ReMn (space group Pnma), no spin by r2SCAN -> formation energy from the elements 0.29 eV per atom
rock-salt HLi by r²SCAN+rVV10 -> formation energy from the elements -0.48 eV per atom [measured: formation enthalpy = -90.64 kJ/mol (298 K, calorimetric)]